{"formula": "monoclinic CH₇N₇O₄", "sg": "Pc", "xc": "rVV10", "remark": "doubtful", "hole effective mass mh* harmonically averaged over directions [m₀]": 4.508}
{"formula": "orthorhombic Mg₆GaBi₃", "sg": "Pbam", "xc": "r²SCAN+rVV10", "DOS at EF with SOC [per eV per atom]": 0.18}
{"formula": "tetragonal SrCe₂Se₄", "sg": "I4̄2d", "xc": "hybrid DFT (HSE06)", "theoretical direct gap Eg^dir [eV]": 2.67}
{"formula": "tetragonal YC2", "sg": "I4/mmm", "case": "+1% biaxial strain in the (001) plane", "xc": "DFT (r2SCAN)", "frequency of the lowest Γ-point optical mode (negative values denote imaginary frequencies) [1/cm]": 311.2}
{"formula": "monoclinic Cu₂CdB₂O₆", "sg": "P2₁/c", "xc": "hybrid DFT (HSE06)", "magnitude of the largest Cu magnetic moment within atomic spheres [μ_B]": 0.75, "magnitude of the largest O magnetic moment within atomic spheres [μ_B]": 0.15}
{"formula": "monoclinic Sc₈PtAu₂", "sg": "C2/m", "xc": "DFT (r2SCAN)", "nearest-neighbour Sc–Au distance [angstrom]": 2.70, "nearest-neighbour Sc–Pt distance [angstrom]": 2.74}
{"formula": "defect chalcopyrite zinc gallium telluride", "case": "Nd_Zn, Δμ at the growth limit of lowest defect ΔHf", "xc": "r²SCAN+rVV10 with HSE06 band edges", "E_f(q = +1, EF = E_VBM) [eV]": 1.14, "E_f(q = 0, EF = E_VBM) [eV]": 2.56, "E_f(q = -1, EF = E_VBM) [eV]": 4.35, "E_f(q = -2, EF = E_VBM) [eV]": 6.45}
{"formula": "trigonal Co₉H₇", "sg": "P3̄1m", "xc": "DFT (r2SCAN)", "volumetric mass density [g/cc]": 7.73, "cohesive energy [eV/atom]": 3.58, "Fermi-level density of states [per eV per atom]": 0.43}
{"formula": "tetragonal MgCo₈", "sg": "I4/mmm", "xc": "DFT (r2SCAN)", "modulus of elasticity in shear [GPa]": 81.3, "Young's modulus of elasticity [GPa]": 211, "Poisson's ratio ν": 0.30, "volumetric mass density [g/cc]": 8.02, "modulus of hydrostatic compression [GPa]": 174, "A^U": 1.7}
{"formula": "hexagonal lanthanum sesquioxide", "sg": "P3̄m1", "case": "V_O, defect at 2d (1/3, 2/3, 0.65), optimal synthesis conditions for its formation", "xc": "r²SCAN with HSE06 band edges", "remark": "further charges may be stable", "E_f(q = +2, EF = E_VBM) [eV]": -7.43, "E_f(q = +1, EF = E_VBM) [eV]": -3.71, "E_f(q = 0, EF = E_VBM) [eV]": 0.76}
{"formula": "trigonal Ta₂C(0001) on an orthorhombic Co₂Si(101) substrate, coincidence cell 4", "xc": "r²SCAN+rVV10", "ideal work of separation (W_sep) [J m-2]": 5.86, "shortest interatomic distance across the interface [angstrom]": 2.30, "contact potential difference V_CPD [eV]": 0.0690}
{"formula": "trigonal SiBiSe₃", "sg": "P3̄1m", "xc": "r²SCAN+D3(BJ)", "length of lattice vector a [angstrom]": 6.789, "unit-cell edge length c [angstrom]": 6.882, "volumetric mass density [g/cc]": 5.730, "mean nearest-neighbor separation [angstrom]": 2.424, "average nearest-neighbor distance around Si (CN = 4) [angstrom]": 2.288}
{"formula": "tetragonal SrPdAgAs₂", "sg": "P4/nmm", "xc": "DFT (r2SCAN)", "spectral width of the hyperbolic regime [eV]": 0.00, "mean interband ε″ (800–2500 nm)": 29}
{"formula": "Cd3ZnSTe3", "sg": "R3m", "case": "+1.5% biaxial strain in the (11-20) plane", "xc": "PET-OMat-S+D3(BJ) (machine-learned potential)", "remark": "without LO-TO splitting", "highest optical phonon frequency at Γ [1/cm]": 261}
{"formula": "trigonal Au₂AgInSb", "sg": "P3m1", "xc": "MACE-MPA-0 (machine-learned potential)", "remark": "doubtful: it relaxed to a cell whose proportions differ from the given one's by over 8%", "stiffness matrix element C11 [GPa]": 69.14, "stiffness matrix element C12 [GPa]": 60.71, "stiffness matrix element C13 [GPa]": 59.78, "stiffness matrix element C33 [GPa]": 61.30, "stiffness matrix element C44 [GPa]": 12.27}
{"formula": "C18H8N4Se2Te2", "sg": "P-1", "xc": "r²SCAN+rVV10", "CIE 1976 lightness": 45, "CIELAB a*": 14, "b* value": 7, "chroma (C*ab)": 16}
{"formula": "rhombohedral MgLuAlO₄", "sg": "R3m", "case": "(112̄0) facet, 5.0 Å thick film", "xc": "HISS", "E_vac − E_VBM [eV]": 6.80}
{"formula": "orthorhombic SrSn₂O₃", "sg": "Pcca", "case": "electrons as charge carriers", "xc": "HSE06+SOC", "thermopower at 600 K for a doping level of 1e+18 cm⁻³ [uV/K]": -652, "thermopower at 600 K for a doping level of 1e+19 cm⁻³ [uV/K]": -454, "thermopower at 600 K for a doping level of 1e+20 cm⁻³ [uV/K]": -259, "thermopower at 600 K for a doping level of 1e+21 cm⁻³ [uV/K]": -86}
{"formula": "tetragonal Ti₄RhIr", "sg": "P4/mmm", "xc": "DFT (r2SCAN)", "CIE 1976 lightness": 82, "CIELAB a*": -3, "b* value": 5, "chroma (C*ab)": 6}
{"formula": "Sr5Mo2N7", "sg": "P-1", "case": "(001) surface, ending in Mo over N", "xc": "DFT (r2SCAN)", "Mo surface-atom displacement along the outward normal, referenced to the slab center [angstrom]": -0.12}
{"formula": "orthorhombic CoFeO(PO₄)", "sg": "Pnma", "xc": "r²SCAN+U and HSE06", "optical permittivity ε_opt": 3.85, "ionic part of the relative permittivity": 6.56, "real part of the refractive index": 1.96, "Δn": 0.191, "reflectivity below the band gap": 0.105, "electronic part of the polarisability (αel) [Å³ per formula unit]": 10.2}
{"formula": "hexagonal CsLuS₂", "sg": "P6₃/mmc", "xc": "r²SCAN+rVV10", "highest lattice vibrational frequency [1/cm]": 297, "highest zone-centre LO frequency [1/cm]": 297, "⟨ωph⟩ [1/cm]": 157, "Debye characteristic temperature from the first moment of the phonon spectrum [K]": 301, "largest frequency gap in the phonon band structure [1/cm]": 42, "ZPVE [meV/atom]": 29.2}
{"formula": "rhombohedral Ca₄MgSe₅", "sg": "R3̄m", "case": "neutral V_Ca (site 1 of 2), relative to the pure elements, supercell of 30 atoms", "xc": "DFT (r2SCAN)", "E_f [eV]": 7.30}
{"formula": "tetragonal KVNiAs₂", "sg": "I4̄m2", "xc": "DFT (r2SCAN)", "V/N [Å^3/atom]": 21.0}